Within r2SCAN meta-GGA, the ordered Hf0.75Ti0.25Pt(310) surface (Im-3m) (remark: perhaps lowered by a distortion) is found to have a surface energy of 1.70 J/m2.

Within r2SCAN+rVV10, La4PTe3 (I4/mmm) is found to have an elastic constant (C11) of 160 GPa, an elastic constant (C12) of 15.9 GPa, an elastic constant (C13) of 17.0 GPa, an elastic constant (C33) of 148 GPa, an elastic constant (C44) of 17.2 GPa and an elastic constant (C66) of 17.5 GPa.

Within r2SCAN meta-GGA, IrRhTi (P63/mmc) is found to have a mean Bader charge (Ti) of 1.56 e, a mean Bader charge (Rh) of -0.70 e and a mean Bader charge (Ir) of -0.86 e.

Fe6Ge2B (P-62m) was studied in r2SCAN with spin–orbit coupling, where its magnetic anisotropy field equals 0.28 T, its magnetic hardness parameter equals 0.30, its bound on the energy product equals 287 kJ/m³ and its spin magnetisation equals 1.56 T.

Fe8W3Zr (P3m1) was studied in r2SCAN meta-GGA, where its states at Fermi level with spin-orbit coupling equals 0.86 per eV per atom and its cohesive energy with spin-orbit coupling equals 5.34 eV/atom.

Ag3PSe4 (P-43m) (NSP calculation) was studied in r2SCAN+rVV10, where its density equals 5.61 g/cm³, its cohesive energy equals 3.05 eV/atom and its states at Fermi level equals 0.108 per eV per atom.

NiC (P-3m1) was studied in r2SCAN+rVV10, where its volume equals 9.4 Å³/atom.

Within Stillinger-Weber (force field), Hg2CdSeTe2 (P3m1) is found to have an elastic constant C44 of 15.69 GPa, a Poisson's ratio (Hill average) of 0.329, a longitudinal speed of sound in a polycrystal of 3.048 km/s, a transverse speed of sound in a polycrystal of 1.539 km/s and an elastic Debye temperature of 162.1 K.

Si vacancy in Ba3CaSi2 (Ibam) was studied in r2SCAN with HSE06 band edges (remark: further charges may be stable), where its unpaired electrons (charge +2) equals 0.00 and its unpaired electrons (charge +1) equals 1.

Within r2SCAN with HSE06 band edges, the point defect Y_i in Y2Ba2O5 (C2/m) (remark: further charges may be stable) is found to have a unpaired electrons (charge +3) of 0.00 and a unpaired electrons (charge +2) of 1.

The point defect Mg_Si in olivine-type Mg2SiS4 (Pnma) was studied in r2SCAN with HSE06 band edges (remark: further charges may be stable), where its emission width at 300 K (electron capture at charge -1) equals 0.43 eV.

Within r2SCAN with HSE06 band edges, the point defect Se_O in GaInZnO4 (R3m) (Wyckoff position 3a (0, 0, 0.36)) (remark: further charges may be stable) is found to have an emission width at 300 K (electron capture at charge +1) of 0.51 eV.

C14H9ClN2O2S (P-1) was studied in r2SCAN+rVV10, where its mean electron mass equals 13.00 m_e.

Within HSE06 hybrid DFT, the (V_Al + B_Al) complex in AlN (remark: B_Al–v_Al can rearrange into a lower defect) is found to have a transition level above valence band (+1/0) of 1.09 eV, a transition level below conduction band (+1/0) of 4.51 eV, a transition level above valence band (0/-1) of 2.01 eV, a transition level below conduction band (0/-1) of 3.59 eV, a transition level above valence band (-1/-2) of 2.49 eV and a transition level below conduction band (-1/-2) of 3.11 eV.

Within r2SCAN meta-GGA, Al4Pt2V (R-3m) is found to have a shear modulus of 86.4 GPa, a Young's modulus of 219 GPa, a Poisson ratio of 0.27, a density of 8.43 g/cm³, a hydrostatic bulk modulus of 159 GPa and a universal anisotropy index of 0.27.

Within r2SCAN+U+rVV10, V2Cl3F (C2/m) is found to have a mean electron mass of 6.80 m_e.

Within optB86b-vdW, the point defect Ta_Hf in Hf4SiP (P4/mcc) (1 of 16 replaced) (remark: doubtful: it includes the strain energy of another functional's geometry) is found to have a substitution energy of 0.54 eV.

Within r2SCAN meta-GGA, TiPbAg2F8 (P2/m) is found to have an electron density of states mass of 6.0 m_e, an effective density of conduction states at 300 K of 3.7e+20 per cm³, a distance to the next conduction band of 0.12 eV, a hole mass of 9.1 m_e, a hole density of states mass of 13 m_e and an effective density of valence states at 300 K of 1.2e+21 per cm³.

Within HSE06+D3, Ag2Sn2Te3 (R-3m) is found to have a theoretical band gap of 0.66 eV.

RuMg2Sc (Immm) was studied in r2SCAN meta-GGA, where its field gradient Vzz (Sc) equals 4.65 ×10²¹ V/m², its field gradient's asymmetry (Sc) equals 0.79, its quadrupole coupling size (Sc) equals 24.7 MHz, its highest NQR line (Sc) equals 4.95 MHz, its field gradient Vzz (Mg) equals 1.23 ×10²¹ V/m² and its field gradient's asymmetry (Mg) equals 0.72.

Within r2SCAN+rVV10, C10H22O2 (P21/c) is found to have an energy above hull of 69 meV/atom, a cohesive energy of 4.24 eV/atom and a density of 1.20 g/cm³.

Within r2SCAN meta-GGA, InCuCoHf (F-43m) is found to have an interband ε2 (3 eV) of 12 and an interband ε2 (5 eV) of 12.

Within r2SCAN meta-GGA, Ga10NiCe2 (I4/mmm) is found to have a net moment of 0.00 μB/atom.

Fe2LiRbO4 (P6322) was studied in r2SCAN+U, where its net moment equals 0.00 μB/atom.